Simulation summary

With r²SCAN, we obtain for Ba2PbTiO6 (Cm, no. 8) (remark: no self-trapped carrier was found) an electron self-trapping energy of 0.00 eV.